Simulation summary

intermetallic TiCoCuNi (F-43m)
functional: DFT-HSE06
remark: doubtful: a missing or small moment may come from starting with too little spin, or none
cell volume V: 189.7 Å³
number of formula units Z: 4
volume per atom: 11.86 Å³

Ga5InP6 (P3m1)
functional: PET-OMat-S (machine-learned potential)
unit cell volume: 261.2 Å³
number of formula units Z: 1
volume per atom: 21.77 Å³

AlSbO₃S (P-1)
functional: r²SCAN+rVV10
unit cell volume: 1210 Å³
number of atoms in the cell: 72

NpBr3 (P63/m)
functional: DFT-PBEsol
unit cell volume (Z = 2): 228.6 Å³

KLaHf₂O₆ (potassium lanthanum hafnium oxide) (Fm-3m)
functional: DFT-PBEsol
conventional cell volume (Z = 4): 545.4 Å³

CoPtSe₄ (cobalt platinum selenide) (P2/m)
functional: DFT (LDA)
unit cell volume (Z = 1): 111.5 Å³
volume per atom: 18.58 Å³

intermetallic FeBe₃ (Pm-3m)
functional: DFT-PBE
unit cell volume (Z = 1): 34.16 Å³

NiIr2Si2 (P-3m1)
functional: DFT-PBEsol
volume of the unit cell: 66.60 Å³
number of atoms in the cell: 5

Lu₅CSe₄ (I4/m)
functional: mBEEF
volume of the conventional unit cell (Z = 2): 411.5 Å³

TiNiPtAl (F-43m)
functional: DFT-PBEsol
unit cell volume: 220.0 Å³
number of formula units Z: 4
volume per atom: 13.75 Å³

intermetallic Hf₅Fe₂Cu (R-3m)
functional: DFT-r2SCAN
conventional cell volume (hexagonal axes): 2956 Å³
number of atoms in the cell: 144

AuIn₁₅Se₁₆S₈ (Cm)
functional: r²SCAN+rVV10
cell volume V: 2567 Å³
number of formula units Z: 2

intermetallic Ni₁₃Ir₃ (Amm2)
functional: DFT-r2SCAN
unit cell volume: 364.5 Å³
number of formula units Z: 2
volume per atom: 11.39 Å³

Zn₄Se₃O (Cm)
functional: DFT-PBEsol
volume of the unit cell: 310.9 Å³
number of atoms in the cell: 16

intermetallic Ca₆Zn₂₃ (Fm-3m)
functional: r²SCAN+rVV10
cell volume V (116 atoms): 2014 Å³

K₃LiNb₄O₁₂ (potassium lithium niobium oxide) (P4mm)
functional: DFT-r2SCAN
unit cell volume: 258.6 Å³
number of formula units Z: 1

intermetallic Ag₃InGa₃ (P6₃/mmc)
functional: DFT-r2SCAN
unit cell volume (Z = 2): 274.5 Å³
volume per atom: 19.60 Å³

Pb3ZnSn2Te6 (Amm2)
functional: HISS
volume of the conventional unit cell (24 atoms): 777.3 Å³
volume per atom: 32.39 Å³

Nb₆SiC₂N₃ (Amm2)
functional: DFT-PBE
volume of the conventional unit cell (24 atoms): 292.3 Å³
volume per atom: 12.18 Å³

intermetallic Fe₂Ni (P-3m1)
functional: EAM (force field)
cell volume: 32.95 Å³
number of formula units Z: 1

Ti₃C₂As (P6₃/mmc)
functional: DFT-PBEsol
conventional cell volume: 142.7 Å³
number of atoms in the cell: 12

SrAlInSnO6 (R3)
functional: DFT-r2SCAN
volume of the conventional unit cell (hexagonal axes, 30 atoms): 365.4 Å³
volume per atom: 12.18 Å³

Heusler MnRu₂Sb
functional: DFT-r2SCAN
unit cell volume: 238.8 Å³
number of atoms in the cell: 16
volume per atom: 14.93 Å³

BeSSe4 (I-4)
functional: DFT-PBEsol
cell volume: 253.0 Å³
number of atoms in the cell: 12

SrLi₂GeS₂Se₂ (C2)
functional: AM05
volume of the unit cell: 364.4 Å³
number of atoms in the cell: 16

Rb₄PrBi(IO₃)₁₀ (C2)
functional: DFT-r2SCAN
unit-cell volume (Z = 2): 1612 Å³
volume per atom: 17.52 Å³

ScNiP (scandium nickel phosphide) (P6₃/mmc)
functional: DFT-PBE
cell volume V: 89.58 Å³
number of atoms in the cell: 6
volume per atom: 14.93 Å³

intermetallic CrCo₃ (P6₃/mmc)
functional: DFT-r2SCAN
cell volume V: 81.08 Å³
number of atoms in the cell: 8

Pt₄Si (platinum silicide) (P4/nmm)
functional: DFT-PBEsol
volume of the conventional unit cell: 151.3 Å³
number of formula units Z: 2
volume per atom: 15.13 Å³

intermetallic Hf₂OsIn₃ (P6₃/mmc)
functional: MS0
unit-cell volume: 234.3 Å³
number of atoms in the cell: 12

Ca₂CuSe₃ (calcium copper selenide) (P3m1)
functional: DFT-r2SCAN
unit-cell volume: 1726 Å³
number of formula units Z: 12

Cd5S4Se (C2/m)
functional: DFT-PBE
cell volume: 427.8 Å³
number of atoms in the cell: 20